Sc3Ru3Sn2Si (scandium ruthenium tin silicide) in P-62m / r2SCAN (remark: metallic, and in good metals electrons carry most of the heat) / Pugh ratio (K/G) 2.04 / longitudinal speed of sound 5.46 km s⁻¹ / S-wave velocity VS 2.97 km s⁻¹ / vm 3.31 km s⁻¹ / Debye temperature 380 K / κL,min 0.94 W m⁻¹ K⁻¹
CaHf2N3 (calcium hafnium nitride) in Immm / r2SCAN (remark: metallic, and in good metals electrons carry most of the heat) / Pugh ratio (K/G) 2.21 / longitudinal speed of sound 5.46 km s⁻¹ / S-wave velocity VS 2.90 km s⁻¹ / vm 3.24 km s⁻¹ / Debye temperature 400 K / κL,min 1.1 W m⁻¹ K⁻¹
NiNb3S6 (nickel niobium sulfide) in P6_322 / r2SCAN (remark: metallic, and in good metals electrons carry most of the heat) / Pugh ratio (K/G) 1.40 / longitudinal speed of sound 5.85 km s⁻¹ / S-wave velocity VS 3.53 km s⁻¹ / vm 3.91 km s⁻¹ / Debye temperature 449 K / κL,min 1.1 W m⁻¹ K⁻¹
La-Y-In-Al compound LaYInAl in P4mm / r2SCAN (remark: metallic, and in good metals electrons carry most of the heat) / Pugh ratio (K/G) 2.04 / longitudinal speed of sound 4.08 km s⁻¹ / S-wave velocity VS 2.22 km s⁻¹ / vm 2.48 km s⁻¹ / Debye temperature 246 K / κL,min 0.53 W m⁻¹ K⁻¹
CsC10 in Im-3 / r2SCAN / Pugh ratio (K/G) 1.93 / longitudinal speed of sound 4.12 km s⁻¹ / S-wave velocity VS 2.28 km s⁻¹ / vm 2.54 km s⁻¹ / Debye temperature 324 K / κL,min 0.89 W m⁻¹ K⁻¹
NaCo2(SO3)2(OH)·H2O in P-1 / r²SCAN+U+rVV10 / Pugh ratio (K/G) 2.19 / longitudinal speed of sound 5.12 km s⁻¹ / S-wave velocity VS 2.73 km s⁻¹ / vm 3.05 km s⁻¹ / Debye temperature 409 K / κL,min 1.2 W m⁻¹ K⁻¹
La3ZnO (lanthanum zinc oxide) in Imma / r²SCAN+rVV10 (remark: metallic, and in good metals electrons carry most of the heat) / Pugh ratio (K/G) 2.72 / longitudinal speed of sound 3.91 km s⁻¹ / S-wave velocity VS 1.94 km s⁻¹ / vm 2.18 km s⁻¹ / Debye temperature 222 K / κL,min 0.51 W m⁻¹ K⁻¹
Zr4FeCoP2 (zirconium iron cobalt phosphide) in Pm / r2SCAN (remark: metallic, and in good metals electrons carry most of the heat) / Pugh ratio (K/G) 1.77 / longitudinal speed of sound 6.29 km s⁻¹ / S-wave velocity VS 3.57 km s⁻¹ / vm 3.97 km s⁻¹ / Debye temperature 461 K / κL,min 1.1 W m⁻¹ K⁻¹
Pr4Mg5Ge6 in Cmc21 / r2SCAN (remark: metallic, and in good metals electrons carry most of the heat) / Pugh ratio (K/G) 1.31 / longitudinal speed of sound 4.97 km s⁻¹ / S-wave velocity VS 3.06 km s⁻¹ / vm 3.38 km s⁻¹ / Debye temperature 349 K / κL,min 0.74 W m⁻¹ K⁻¹
LaNiRhSnSb in P4/nmm / r2SCAN (remark: metallic, and in good metals electrons carry most of the heat) / Pugh ratio (K/G) 2.95 / longitudinal speed of sound 4.29 km s⁻¹ / S-wave velocity VS 2.08 km s⁻¹ / vm 2.33 km s⁻¹ / Debye temperature 252 K / κL,min 0.62 W m⁻¹ K⁻¹
C6H14N4O2 in C2/c / r²SCAN+rVV10 / Pugh ratio (K/G) 1.83 / longitudinal speed of sound 5.33 km s⁻¹ / S-wave velocity VS 3.00 km s⁻¹ / vm 3.34 km s⁻¹ / Debye temperature 505 K / κL,min 1.6 W m⁻¹ K⁻¹
Ge4TeSe3 in R3m / r²SCAN+rVV10 / Pugh ratio (K/G) 1.56 / longitudinal speed of sound 3.50 km s⁻¹ / S-wave velocity VS 2.06 km s⁻¹ / vm 2.28 km s⁻¹ / Debye temperature 234 K / κL,min 0.50 W m⁻¹ K⁻¹